DFT results

formula, space group, case, functional, result
Ti₂Co, I4/mcm, -, DFT (r2SCAN), ΔH_f -0.20 eV atom⁻¹
hexagonal yttrium oxide, P-3m1, "native O interstitial, at the chemical potential limit most favorable to the defect", r2SCAN with HSE06 band edges, defect formation energy of the +2 charge state for E_F at the valence band edge 1.61 eV; defect formation energy of the +1 charge state for E_F at the valence band edge 1.88 eV; defect formation energy of the 0 charge state for E_F at the valence band edge 1.65 eV; defect formation energy of the -2 charge state for E_F at the valence band edge 6.83 eV
MgNi₆ZnN₂, Fm-3m, -, r2SCAN with the coupling to phonons, "linear specific heat coefficient γ_el (r2SCAN, incl. any SOC correction) 23.09 mJ/(mol K²)"
Rh₅TlAl₄, P4/mmm, -, MGGAC, DOS within ~0.2 eV of E_F 0.255 states/eV per atom
Ga₇N₃SbAs₃, R3, -, DFT (r2SCAN), mean atomic volume 17.6 Å³/atom
aluminum vanadate, P-1, -, GW (G0W0@r2SCAN), calculated minimum direct band gap 5.64 eV; quasiparticle renormalization factor Z at the VBM 0.75; Z factor at the conduction band edge 0.74
Ge4SSeTe2, I-42m, -, DFT (r2SCAN), DOS within ~0.2 eV of E_F 0.381 states/eV per atom
ytterbium dihydride, Pnma, -, DFT (r2SCAN), ⟨q_Bader⟩(Yb) 1.44 e; ⟨q_Bader⟩(H) -0.72 e
CuAl₀.₅Ga₀.₅Te₂, I-42d, configurationally random alloy, r2SCAN+rVV10, energy of mixing 0.5 meV/atom; alloy interaction parameter 0.008 eV per shared site; volumetric mass density 5.65 g/cm3; volume in excess of the Vegard's law prediction 0.0 %
Pd₃AuSn, C2/c, -, DFT (r2SCAN), mean atomic volume 16.4 Å³/atom
CdI2-type silicon disulfide, -, at a pressure of 4 GPa, r2SCAN+D3(BJ), calculated band gap 1.46 eV
CsAcZnO₃, P2₁/m, -, DFT (r2SCAN), ⟨q_Bader⟩(Cs) 0.83 e; ⟨q_Bader⟩(Zn) 1.17 e; ⟨q_Bader⟩(Ac) 2.20 e; ⟨q_Bader⟩(O) -1.40 e